Task: estimate the r2SCAN+rVV10 result for monoclinic ClI<sub>3</sub>Pd in No. 9.
Answer: conventional cell volume (20 atoms) 650.4 Å³ and volume per atom 32.52 Å³

Task: estimate the r2SCAN result for orthorhombic Ac<sub>2</sub>BaO<sub>5</sub>Pt in No. 62.
Answer: unit cell volume (Z = 4) 660.2 Å³

Task: estimate the PBE+D3 result for rhombohedral InP in No. 166.
Answer: conventional cell volume (hexagonal axes, 12 atoms) 315.2 Å³

Q: What does PBEsol give for monoclinic O<sub>8</sub>Si<sub>3</sub>Zr in No. 12?
A: The unit cell volume (24 atoms) is 215.3 Å³.

Q: What does r2SCAN+rVV10 give for tetragonal GeNiPd in No. 129?
A: The conventional cell volume (Z = 2) is 80.05 Å³.

Task: estimate the r2SCAN+SOC result for cubic Ag<sub>5</sub>Sr in No. 216.
Answer: unit cell volume 500.0 Å³ and number of atoms in the cell 24

Task: estimate the HSE06 result for orthorhombic AlGe<sub>2</sub>InO<sub>7</sub> in No. 74.
Answer: conventional cell volume 430.8 Å³ and number of atoms in the cell 44

Task: estimate the r2SCAN+U result for tetragonal F<sub>7</sub>MnRb<sub>3</sub> in No. 127.
Answer: unit cell volume 375.3 Å³, number of formula units Z 2 and volume per atom 17.06 Å³